{"compound": "monoclinic Ni2Pd5Pt2", "space_group": "C2/m, #12", "method": "r2SCAN", "conventional cell volume (18 atoms) [Å³]": 256.9, "volume per atom [Å³]": 14.27}
{"compound": "rhombohedral Sc3Pt4In", "space_group": "R-3m, #166", "method": "PBEsol", "conventional cell volume (hexagonal axes, Z = 3) [Å³]": 415.5}
{"compound": "orthorhombic RuB2", "method": "PBEsol", "conventional cell volume (6 atoms) [Å³]": 53.07, "volume per atom [Å³]": 8.845}
{"compound": "monoclinic MnFe2", "space_group": "C2/m, #12", "method": "PBEsol", "conventional cell volume [Å³]": 62.10, "number of atoms in the cell": 6}
{"compound": "tetragonal Sc2FeH2", "space_group": "I4/mmm, #139", "method": "PBE", "conventional cell volume (10 atoms) [Å³]": 117.7, "volume per atom [Å³]": 11.77}
{"compound": "cubic Zr6RhSn", "space_group": "Pm-3, #200", "method": "HSE06", "conventional cell volume (8 atoms) [Å³]": 167.9}
{"compound": "rhombohedral Cd5S3Se2", "space_group": "R3m, #160", "method": "PBEsol", "conventional cell volume (hexagonal axes) [Å³]": 784.2, "number of atoms in the cell": 30}
{"compound": "rhombohedral CTe2", "space_group": "R-3c, #167", "method": "MACE-MPA-0+D3(BJ) (machine-learned potential)", "remark": "doubtful: it relaxed to a cell whose proportions differ from the given one's by over 8%", "conventional cell volume (hexagonal axes, 72 atoms) [Å³]": 2448}